1. ordered CoGe0.25Si0.75 [R3]: r2SCAN meta-GGA unit cell volume (hexagonal axes, 24 atoms) 261.3 Å³, volume per atom 10.89 Å³
2. W2Ru5Ir intermetallic [Amm2]: DFT (PBEsol) volume of the unit cell (16 atoms) 222.9 Å³